According to PBE+D3(BJ), trigonal Ti$_{4}$S$_{4}$Se$_{3}$Te in P3m1 has a volume of the conventional unit cell of 240.5 Å³ and a number of atoms in the cell of 12. According to DFT (PBEsol), MgIn2O4 in Cmce has a volume of the conventional unit cell (28 atoms) of 343.4 Å³ and a volume per atom of 12.27 Å³. According to r2SCAN meta-GGA, tetragonal Ga$_{8}$Cu$_{4}$Dy in I4/mmm has a volume of the conventional unit cell of 394.9 Å³ and a number of atoms in the cell of 26. According to r2SCAN meta-GGA, tetragonal TiZr$_{4}$C$_{2}$N$_{3}$ in I4/mmm has a volume of the conventional unit cell of 240.6 Å³ and a number of atoms in the cell of 20.